Simulation summary

* Pt2Se3S (P-3m1): r2SCAN+rVV10 unit cell volume 248.2 Å³, number of formula units Z 2, volume per atom 20.68 Å³
* CoFeCaC2 (#119): r²SCAN unit cell volume 115.0 Å³, number of formula units Z 2
* AlRu2Mn (#139): GGA-PBEsol unit cell volume 102.8 Å³, number of atoms in the cell 8, volume per atom 12.84 Å³
* In2Cu3Sb4 (#143): r2SCAN+rVV10 unit cell volume (72 atoms) 1848 Å³
* rock-salt HfN: SevenNet-0 (machine-learned potential) unit cell volume (8 atoms) 93.41 Å³, volume per atom 11.68 Å³
* NbNaRb2O4 (#121): SevenNet-l3i5+D3(BJ) (machine-learned potential) unit cell volume 335.4 Å³, number of atoms in the cell 16
* AlMg3N3 (#123): TPSS unit cell volume (7 atoms) 83.83 Å³, volume per atom 11.98 Å³
* Cd5HgS3Se3 (P3m1): SevenNet-l3i5 (machine-learned potential) unit cell volume 338.6 Å³, number of atoms in the cell 12
* Ba2Ni2Si (R-3m): r2SCAN+rVV10 unit cell volume (hexagonal axes) 393.8 Å³, number of formula units Z 3
* Ag2SnF6 (P-31m): SevenNet-0 (machine-learned potential) unit cell volume (Z = 1) 146.5 Å³
* hexagonal close-packed Pt: LAK unit cell volume (2 atoms) 32.44 Å³
* Nb5Ta2Hf (#123): r²SCAN unit cell volume 148.0 Å³, number of atoms in the cell 8, volume per atom 18.50 Å³